Simulation summary

r²SCAN+rVV10 gives BaTe (Immm) a net moment of 0.00 μB/atom.